crystal & symmetry & system & theory & remark & result \\
\hline
1:2 ordered perovskite barium magnesium niobate & - & p-type transport & r²SCAN + spin-orbit coupling & - & Seebeck coefficient at 600 K (doping 1e+18 per cm³) 809 μV/K; Seebeck coefficient at 600 K (doping 1e+19 per cm³) 611 μV/K; Seebeck coefficient at 600 K (doping 1e+20 per cm³) 412 μV/K; Seebeck coefficient at 600 K (doping 1e+21 per cm³) 215 μV/K \\
ZnGa$_{3}$ON$_{3}$ & No. 1 & n-type carriers & HSE06 + spin-orbit coupling & - & Seebeck coefficient at 600 K (doping 1e+18 per cm³) -385 μV/K; Seebeck coefficient at 600 K (doping 1e+19 per cm³) -197 μV/K; Seebeck coefficient at 600 K (doping 1e+20 per cm³) -63 μV/K \\
2H-molybdenum sulfide selenide & No. 186 & p-type transport & HSE06 + spin-orbit coupling & - & Seebeck coefficient at 600 K (doping 1e+18 per cm³) 550 μV/K; Seebeck coefficient at 600 K (doping 1e+19 per cm³) 354 μV/K; Seebeck coefficient at 600 K (doping 1e+20 per cm³) 170 μV/K; Seebeck coefficient at 600 K (doping 1e+21 per cm³) 61 μV/K \\
calcium gold tin sulfide (CaAu$_{2}$SnS$_{4}$) & No. 23 & n-type carriers & r²SCAN + spin-orbit coupling & - & Seebeck coefficient at 600 K (doping 1e+18 per cm³) -496 μV/K; Seebeck coefficient at 600 K (doping 1e+19 per cm³) -300 μV/K; Seebeck coefficient at 600 K (doping 1e+20 per cm³) -124 μV/K; Seebeck coefficient at 600 K (doping 1e+21 per cm³) -37 μV/K \\
Ba$_{3}$Sc$_{2}$O$_{5}$S & No. 123 & p-type transport & HSE06 + spin-orbit coupling & - & Seebeck coefficient at 600 K (doping 1e+18 per cm³) 679 μV/K; Seebeck coefficient at 600 K (doping 1e+19 per cm³) 481 μV/K; Seebeck coefficient at 600 K (doping 1e+20 per cm³) 289 μV/K; Seebeck coefficient at 600 K (doping 1e+21 per cm³) 127 μV/K \\
gold aluminum selenide (AuAlSe$_{2}$) & No. 84 & p-type transport & r²SCAN + spin-orbit coupling & - & Seebeck coefficient at 600 K (doping 1e+18 per cm³) 621 μV/K; Seebeck coefficient at 600 K (doping 1e+19 per cm³) 423 μV/K; Seebeck coefficient at 600 K (doping 1e+20 per cm³) 232 μV/K; Seebeck coefficient at 600 K (doping 1e+21 per cm³) 80 μV/K \\
indium monosulfide & No. 194 & p-type transport & HSE06 + spin-orbit coupling & - & Seebeck coefficient at 600 K (doping 1e+18 per cm³) 558 μV/K; Seebeck coefficient at 600 K (doping 1e+19 per cm³) 361 μV/K; Seebeck coefficient at 600 K (doping 1e+20 per cm³) 175 μV/K \\
CaGaSbO$_{5}$ & No. 15 & p-type transport & HSE06 + spin-orbit coupling & - & Seebeck coefficient at 600 K (doping 1e+18 per cm³) 765 μV/K; Seebeck coefficient at 600 K (doping 1e+19 per cm³) 567 μV/K; Seebeck coefficient at 600 K (doping 1e+20 per cm³) 369 μV/K; Seebeck coefficient at 600 K (doping 1e+21 per cm³) 178 μV/K \\
thorium diarsenide & No. 62 & p-type transport & HSE06 + spin-orbit coupling & - & Seebeck coefficient at 600 K (doping 1e+18 per cm³) 35 μV/K; Seebeck coefficient at 600 K (doping 1e+19 per cm³) 38 μV/K; Seebeck coefficient at 600 K (doping 1e+20 per cm³) 57 μV/K; Seebeck coefficient at 600 K (doping 1e+21 per cm³) 45 μV/K \\
calcium bismuth iridium oxide (Ca$_{2}$BiIrO$_{8}$) & No. 65 & n-type carriers & HSE06 + spin-orbit coupling & The electrons are so heavy that they may hop rather than move in bands, which the calculation assumes & Seebeck coefficient at 600 K (doping 1e+18 per cm³) -799 μV/K; Seebeck coefficient at 600 K (doping 1e+19 per cm³) -601 μV/K; Seebeck coefficient at 600 K (doping 1e+20 per cm³) -402 μV/K; Seebeck coefficient at 600 K (doping 1e+21 per cm³) -199 μV/K \\
ilmenite-type zinc metastannate & No. 148 & p-type transport & HSE06 + spin-orbit coupling & - & Seebeck coefficient at 600 K (doping 1e+18 per cm³) 872 μV/K; Seebeck coefficient at 600 K (doping 1e+19 per cm³) 674 μV/K; Seebeck coefficient at 600 K (doping 1e+20 per cm³) 476 μV/K; Seebeck coefficient at 600 K (doping 1e+21 per cm³) 279 μV/K \\
tetragonal silver thiogallate & - & p-type transport & HSE06 + spin-orbit coupling & - & Seebeck coefficient at 600 K (doping 1e+18 per cm³) 694 μV/K; Seebeck coefficient at 600 K (doping 1e+19 per cm³) 497 μV/K; Seebeck coefficient at 600 K (doping 1e+20 per cm³) 308 μV/K; Seebeck coefficient at 600 K (doping 1e+21 per cm³) 147 μV/K \\
orthorhombic lanthanum disulfide & - & p-type transport & r²SCAN + spin-orbit coupling & The undoped crystal's own electrons and holes change the coefficient by 10 μV/K or more up to 10¹⁸ per cm³ at 900 K, and the second set's often at heavier doping and lower temperature too. Those values hang on the gap, and on giving electrons and holes the same relaxation time. r2SCAN usually makes a gap too narrow. HSE06 gives these bands a gap of 1.30 eV & Seebeck coefficient at 600 K (doping 1e+18 per cm³) 662 μV/K; Seebeck coefficient at 600 K (doping 1e+19 per cm³) 464 μV/K; Seebeck coefficient at 600 K (doping 1e+20 per cm³) 267 μV/K; Seebeck coefficient at 600 K (doping 1e+21 per cm³) 81 μV/K \\